First-principles data

DFT-r2SCAN gives CaPd2SiP (space group I4mm) a conventional cell volume of 169.7 Å³ and a number of formula units Z of 2.

vdW-DF3-opt1 predicts that C4H10O (space group P1) has a volume of the conventional unit cell (Z = 2) of 214.2 Å³.